First-principles data

Calculations on BiMg3Sb (space group P2_1/m, no. 11) with r2SCAN+rVV10 shifted to the HSE06 gap yield a refractive index at long wavelengths of 3.22, an electronic permittivity of 10.3, a refractive index at 589 nm of 4.04, a birefringence at long wavelengths of 0.090, a birefringence at 589 nm of 0.329 and an onset of direct absorption at 1 per μm of 1.43 eV.

With r2SCAN shifted to the HSE06 gap, we obtain for zinc hexafluorogermanate (space group Fm-3m, no. 225) a refractive index at long wavelengths of 1.40, an electronic permittivity of 1.97, a refractive index at 589 nm of 1.41, a Abbe number of 93, an onset of direct absorption at 1 per μm of 7.71 eV and a calculated onset above band gap of 0.77 eV.

With r2SCAN shifted to the HSE06 gap, we obtain for Cm6TeO12 (space group R-3) a refractive index at long wavelengths of 2.08, an electronic permittivity of 4.32, a refractive index at 589 nm of 2.13, a birefringence at long wavelengths of 0.004, a birefringence at 589 nm of 0.005 and a Abbe number of 30.

With r2SCAN+rVV10 shifted to the HSE06 gap, we obtain for ClPbSe (space group C2/m, no. 12) a refractive index at long wavelengths of 2.60, an electronic permittivity of 6.74, a refractive index at 589 nm of 2.97, a birefringence at long wavelengths of 0.249, a birefringence at 589 nm of 0.405 and an onset of direct absorption at 1 per μm of 1.78 eV.

With r2SCAN+rVV10 shifted to the HSE06 gap, we obtain for Br2CdCl2Na2 (space group Cmmm, no. 65) a refractive index at long wavelengths of 1.76, an electronic permittivity of 3.10, a refractive index at 589 nm of 1.79, a birefringence at long wavelengths of 0.036, a birefringence at 589 nm of 0.042 and a Abbe number of 33.

Calculations on NaCaRhH6 (space group F-43m) with r2SCAN shifted to the HSE06 gap yield a refractive index at long wavelengths of 1.95, an electronic permittivity of 3.82, a refractive index at 589 nm of 2.00, a Abbe number of 27, an onset of direct absorption at 1 per μm of 5.09 eV and a calculated onset above band gap of 0.89 eV.

With r2SCAN shifted to the HSE06 gap, we obtain for Pd3PtS4 (space group P4_2/m, no. 84) a refractive index at long wavelengths of 3.87, an electronic permittivity of 15.0, a refractive index at 589 nm of 4.63, a birefringence at long wavelengths of 0.324, a birefringence at 589 nm of 0.116 and an onset of direct absorption at 1 per μm of 1.28 eV.

Calculations on AgCaSb (space group F-43m, no. 216) with r2SCAN+rVV10 shifted to the HSE06 gap yield a refractive index at long wavelengths of 3.64, an electronic permittivity of 13.2, a refractive index at 589 nm of 4.29, an onset of direct absorption at 1 per μm of 1.00 eV, a calculated onset above band gap of 0.43 eV and an onset of direct absorption at 10 per μm of 1.56 eV.